DFT results

Calculations on Mg3Pd [P63/mmc] with EAM (force field) yield a cell volume of 178.2 Å³ and a number of formula units Z of 2.
Calculations on rutile NbO2 with CHGNet 0.3.0 (machine-learned potential) yield a cell volume (Z = 2) of 73.48 Å³.
Calculations on Ti3Ir2Pt [P4/mmm] with DFT-HSE06 yield a cell volume (Z = 1) of 89.59 Å³ and a volume per atom of 14.93 Å³.
Calculations on LaAgMgGa4 [P4/mmm] with DFT-HSE06 yield a cell volume (7 atoms) of 150.1 Å³.
Calculations on Cs2CdGeS3O [P1] with DFT-PBEsol yield a cell volume (Z = 1) of 219.1 Å³.
Calculations on chalcopyrite MgSnAs2 with DFT-r2SCAN yield a cell volume (16 atoms) of 442.1 Å³.
Calculations on Co5O4(AsO4) [F-43m] with r2SCAN+U yield a cell volume (Z = 4) of 586.3 Å³.
Calculations on BaSr2Ca3Mg6 [C2/m] with DFT-HSE06 yield a cell volume of 847.2 Å³ and a number of formula units Z of 2.
With DFT-PBEsol, we obtain for Cs3ClBr2 [P-3m1] a cell volume of 267.7 Å³ and a number of formula units Z of 1.
Calculations on AgBS2 [I-42d] with r2SCAN+rVV10 yield a cell volume (16 atoms) of 255.0 Å³.
Calculations on Ge4O5 [I4/m] with DFT (LDA) (remark: doubtful: it relaxed to a cell whose proportions differ from the given one's by over 8%) yield a cell volume (Z = 2) of 243.7 Å³ and a volume per atom of 13.54 Å³.
Calculations on Ca2Cu2Sn [C2/c] with DFT-PBEsol yield a cell volume of 425.6 Å³, a number of atoms in the cell of 20 and a volume per atom of 21.28 Å³.
Calculations on KNa4I4Cl [I4/m] with r2SCAN+rVV10 yield a cell volume of 650.6 Å³ and a number of formula units Z of 2.
Calculations on EuAlF4Cl [Pmmn] with PBE+U yield a cell volume (Z = 2) of 219.4 Å³.
With PET-MAD-S 1.6 (machine-learned potential), we obtain for Hg4ZnSe2Te3 [Imm2] a cell volume of 632.1 Å³ and a number of formula units Z of 2.
Calculations on scheelite-type SrMoO4 with SCAN yield a cell volume (24 atoms) of 345.8 Å³.
With DFT-r2SCAN, we obtain for Ni3Pt3Al2 [Pmmm] a cell volume (Z = 1) of 103.8 Å³ and a volume per atom of 12.98 Å³.
Calculations on Gd2Pt5Si2 [P4/mmm] with DFT-PBEsol yield a cell volume (Z = 1) of 153.0 Å³ and a volume per atom of 17.00 Å³.
Calculations on SnZn4Se5 [I-4] with r2SCAN+SOC yield a cell volume (Z = 2) of 504.3 Å³ and a volume per atom of 25.21 Å³.
Calculations on AuSnBi [P3m1] with DFT-r2SCAN yield a cell volume (Z = 1) of 80.37 Å³ and a volume per atom of 26.79 Å³.
With r2SCAN+rVV10, we obtain for K16Si8TeSe7S16 [Cm] a cell volume of 2717 Å³ and a number of formula units Z of 2.
Calculations on GeSiO4 [F-43m] with DFT-PBE yield a cell volume (24 atoms) of 462.0 Å³ and a volume per atom of 19.25 Å³.
Calculations on NiAu(CN)3 [C2/m] with DFT-r2SCAN yield a cell volume (Z = 4) of 488.0 Å³ and a volume per atom of 15.25 Å³.
Calculations on TiNbAu [P-3m1] with DFT (LDA) yield a cell volume (6 atoms) of 97.13 Å³.
Calculations on NaMgCoF6 [C2] with PBE+U yield a cell volume (54 atoms) of 657.7 Å³.
Calculations on cubic perovskite CsCdBr3 [Pm-3m] with DFT-PBEsol yield a cell volume (5 atoms) of 164.9 Å³ and a volume per atom of 32.98 Å³.
Calculations on Ru2CuAl [P4/mmm] with DFT-PBEsol yield a cell volume of 51.08 Å³, a number of atoms in the cell of 4 and a volume per atom of 12.77 Å³.
Calculations on Na8CaZnW2N8 [C2] with DFT-HSE06 yield a cell volume of 598.0 Å³, a number of atoms in the cell of 40 and a volume per atom of 14.95 Å³.
With PET-MAD-S 1.6 (machine-learned potential), we obtain for Zn4CdS4Se [Cm] a cell volume of 424.9 Å³, a number of formula units Z of 2 and a volume per atom of 21.25 Å³.
Calculations on LiYAuTl [F-43m] with DFT-r2SCAN yield a cell volume of 323.7 Å³ and a number of formula units Z of 4.
With DFT-r2SCAN, we obtain for benitoite-type BaZrSi3O9 a cell volume (28 atoms) of 401.2 Å³ and a volume per atom of 14.33 Å³.
Calculations on SrFe2P2 [I4/mmm] with PET-OMAD-S (machine-learned potential) yield a cell volume of 157.8 Å³ and a number of atoms in the cell of 10.